DFT results

r2SCAN predicts that the beryllium cobalt manganese oxide Be2CoMnO4 (No. 82) has a net magnetic moment of 0.25 μB per atom.
r2SCAN predicts that Li2PtSe3 (C2/m) has an electronic permittivity of 10.80.
MACE-MPA-0 (machine-learned potential) gives the barium titanium lead oxide Ba2TiPbO6 (No. 225) a lowest optical phonon at the zone centre (negative if imaginary) of 47.30 cm⁻¹.
MACE-MPA-0 (machine-learned potential) predicts that Ga4AlSbAs4 (No. 8) has a shear modulus (Hill average) of 30.25 GPa, a Young's modulus (Hill average) of 77.78 GPa, a highest zone-centre vibration of the computed cell of 326.3 cm⁻¹, an energy of mixing from Ga4AlSb5 and Ga4AlAs5 in the Imm2 structure of 10.58 meV/atom, a Poisson's ratio (Hill average) of 0.286 and a Vickers hardness (empirical estimate) of 4.568 GPa.